Crystal	Space group	Method	Result
CaAgVO4	Pnma	r2SCAN meta-GGA	unit-cell volume 386.4 Å³; number of atoms in the cell 28
CoTl2O4	Cmcm	PBE+U	unit-cell volume 411.6 Å³; number of atoms in the cell 28
tetragonal VMo₃	P4/mmm, #123	r2SCAN meta-GGA	unit-cell volume (Z = 1) 60.02 Å³
tetragonal CdSn₂As₂	I4₁/amd, #141	r2SCAN+rVV10	unit-cell volume (Z = 4) 591.8 Å³
cubic diiridium phosphide	Fm3̄m, #225	r2SCAN meta-GGA	unit-cell volume 170.8 Å³; number of atoms in the cell 12
orthorhombic BaHg₂	Imma, #74	r2SCAN meta-GGA	unit-cell volume 377.8 Å³; number of formula units Z 4; volume per atom 31.48 Å³
orthorhombic AsTe	Cmcm, #63	rev-vdW-DF2	unit-cell volume (Z = 4) 212.9 Å³
hexagonal YNbN₂	P6̄m2, #187	MACE-MPA-0 (machine-learned potential)	unit-cell volume (Z = 4) 199.5 Å³; volume per atom 12.47 Å³
trigonal YScAl₂O₆	P3̄m1, #164	CHGNet 0.3.0 (machine-learned potential)	unit-cell volume 113.3 Å³; number of formula units Z 1
monoclinic CsKNH₅	Cm, #8	DFT (PBEsol)	unit-cell volume (Z = 2) 276.7 Å³
orthorhombic TiNbPd₁₄	Cmmm, #65	HSE06 hybrid DFT	unit-cell volume 478.7 Å³; number of atoms in the cell 32; volume per atom 14.96 Å³
rhombohedral InGaSc₂O₆	R3, #146	MACE-MPA-0 (machine-learned potential)	unit-cell volume (hexagonal axes) 354.3 Å³; number of atoms in the cell 30